We ran r²SCAN+rVV10 on Ra3SnS4 [R3m] and found that its average electron effective mass is 0.61 m_e.